Computed values

CaEu2V2O8 [R-3m, rhombohedral]; r²SCAN; calculated VBM–CBM gap: 0.3 eV
CaSn2P2 [P63/mmc, hexagonal]; r2SCAN+rVV10; n(Sn 5s) per atom summed over filled states: 1.7; occupied Sn 5s band center relative to the valence band maximum: -6.39 eV; n(Sn 5p) per atom summed over filled states: 2.0; n(P 3p) per atom summed over filled states: 4.1; occupied P 3p band center relative to the valence band maximum: -3.29 eV
BiSbAlS4Br [Cm]; r2SCAN+D3(BJ); atomic volume: 23 Å³ per atom
Th(NO3)2(OH)2·2H2O [C2/c, monoclinic]; r2SCAN+rVV10; main component Vzz of the EFG tensor at Th: 31.1 ×10²¹ V/m²; asymmetry parameter η of the Th EFG tensor: 0.09; magnitude of CQ(Th): 2336 MHz; frequency of the uppermost Th NQR line: 700 MHz; main component Vzz of the EFG tensor at N: 0.54 ×10²¹ V/m²; asymmetry parameter η of the N EFG tensor: 0.93
CdMnS2 [Pmm2, orthorhombic]; PBE0 (remark: not the ground state); net magnetic moment μ: 1.2 μB per atom
Ca2GeO4 [Fddd, orthorhombic], at 600 K; r²SCAN; lattice thermal conductivity κL: 3.8 W/m·K; phonon thermal conductivity of the isotopically pure crystal: 3.8 W/m·K; κph with boundary scattering for 100 nm grains: 3.1 W/m·K; phononic thermal diffusivity: 1.4 mm²/s; CV per unit volume: 2.76 MJ/(m³ K); anharmonic linewidth/frequency (heat-capacity-weighted, %): 4.6
spinel CdCr2Se4 [Fd-3m]; r²SCAN; ΔHf: -0.8 eV atom⁻¹
GaSnF4 [C2/m]; r²SCAN; distance to the convex hull: 126 meV atom⁻¹; E_coh per atom: 4.01 eV atom⁻¹; mass per unit volume: 4.59 g cm⁻³; ΔHf (incl. SOC): -2.404 eV atom⁻¹
TiPt4Al [Cmmm], +2% biaxial strain in the (001) plane; GGA-PBEsol; atomic volume: 15 Å³ per atom
La2Ni4In5 [Fmmm, orthorhombic]; r²SCAN; main component Vzz of the EFG tensor at La: -9.80 ×10²¹ V/m²; asymmetry parameter η of the La EFG tensor: 0.31; magnitude of CQ(La): 48.8 MHz; frequency of the uppermost La NQR line: 10.4 MHz; main component Vzz of the EFG tensor at Ni: -3.28 ×10²¹ V/m²; asymmetry parameter η of the Ni EFG tensor: 0.49
InGa2Sb3 [Cc], Sb on In's site; r2SCAN+rVV10 with HSE06 band edges (remark: further charges may be stable); zero-phonon line energy E_ZPL for capture of an electron by the defect with charge +2: 0.41 eV; Franck-Condon shift dFC for capture of an electron by a center of charge +2: 0.13 eV; mean phonon energy Eph for capture of an electron by the +2 charge state: 17 meV; lower bound to the Huang-Rhys S factor for electron capture at a centre in charge state +2: 8.0; classical barrier for electron capture by multiphonon emission at a center of charge +2: 0.14 eV; luminescence peak if a centre of charge +2 captures an electron radiatively: 0.28 eV
C12H12Br2CdN2O2 [P-1, triclinic], p-type carriers; r2SCAN + SOC (remark: The holes are so heavy that they may hop rather than move in bands, which the calculation assumes); 600 K Seebeck coefficient when doped to 1e+18 carriers per cubic centimeter: 761 uV/K; 600 K Seebeck coefficient when doped to 1e+19 carriers per cubic centimeter: 563 uV/K; 600 K Seebeck coefficient when doped to 1e+20 carriers per cubic centimeter: 364 uV/K; 600 K Seebeck coefficient when doped to 1e+21 carriers per cubic centimeter: 164 uV/K
CuNbO3 [C2/m, monoclinic], V_Cu, site 4g at 0 0.15 0, in the growth that favours it most; r2SCAN with HSE06 band edges (remark: further charges may be stable); energy of formation for net charge 0 with the electron chemical potential at the VBM: 0.90 eV; energy of formation for net charge -1 with the electron chemical potential at the VBM: 1.41 eV
Ba2Cu3GaSn4 [P-4m2, tetragonal]; r²SCAN; n(Ga 4p) per atom summed over filled states: 2.3; gallium 4p band centre (filled states only, Fermi level at zero): -3.64 eV; n(Sn 5s) per atom summed over filled states: 1.5; tin 5s band centre (filled states only, Fermi level at zero): -7.23 eV; n(Sn 5p) per atom summed over filled states: 3.2; tin 5p band centre (filled states only, Fermi level at zero): -2.52 eV
SrCoGa2 [Cmcm, orthorhombic]; r²SCAN; average partial charge on strontium by Bader partitioning: 1.33 e; average partial charge on cobalt by Bader partitioning: -0.53 e; average partial charge on gallium by Bader partitioning: -0.40 e
PtInF6 [C2/m, monoclinic], Ge_In, 1 in 4; HSE06+D3(BJ) (remark: doubtful: it relaxed to a cell whose proportions differ from the given one's by over 8%); energy of substitution: -0.4 eV
BaLaCuO2(BO3) [P4bm, tetragonal], at 300 K; r²SCAN; lattice thermal conductivity κL: 2.5 W/m·K; phonon thermal conductivity of the isotopically pure crystal: 2.5 W/m·K; κph with boundary scattering for 100 nm grains: 2.0 W/m·K; phononic thermal diffusivity: 1.0 mm²/s; CV per unit volume: 2.44 MJ/(m³ K); anharmonic linewidth/frequency (heat-capacity-weighted, %): 3.8
SrTiNb2O8 [C2/m, monoclinic]; HSE12s (remark: doubtful); reciprocal of the direction-averaged inverse hole effective mass: 1.703 m0
ZrMnIrSn [F-43m, cubic], on the lattice of TiMnIrSn; SCAN; net magnetic moment μ: 0.0 μB per atom
Sr2PdGa3Al4 [P-4m2]; r²SCAN; n(Al 3p) per atom summed over filled states: 2.2; aluminum 3p band centre (filled states only, Fermi level at zero): -3.24 eV
V5WSi2 [P-4m2, tetragonal]; r²SCAN; imaginary part of the dielectric constant due to interband transitions at 3 eV: 23; imaginary part of the dielectric constant due to interband transitions at 5 eV: 8.7
C14H9O10S2Yb [P-1, triclinic]; r2SCAN+rVV10; C11: 42.3 GPa; C12: 19.6 GPa; C13: 21.6 GPa; C22: 86.5 GPa; C23: 30.5 GPa; C33: 66.8 GPa
SrMn2O3 [Immm, orthorhombic], element: O; harmonic phonons (r2SCAN+U, with PBEsol+U's Born charges); minimum Γ-point optical phonon frequency using r2SCAN with a Hubbard U correction (imaginary modes negative): 94 cm-1; ω_max(Γ) (r2SCAN+U, no LO-TO splitting): 556 cm-1; wavenumber of the softest cell-doubling mode from r²SCAN+U (negative when imaginary): 60 cm-1; largest imaginary phonon frequency (r2SCAN+U, reported as negative, 0 if none): 0 cm-1; highest lattice vibrational frequency from r2SCAN with a Hubbard U correction: 620 cm-1; average vibrational frequency from r2SCAN with a Hubbard U correction: 262 cm-1
Zn5SeS4 [I-4], (120) surface; r2SCAN+rVV10; surface formation energy: 0.7 J m⁻²